First-principles data

r2SCAN+rVV10 gives a Pt(110)/Mg$_2$Si(111) junction (remark: this method failed a lab check: work of separation) an ideal work of separation of 3.83 J/m².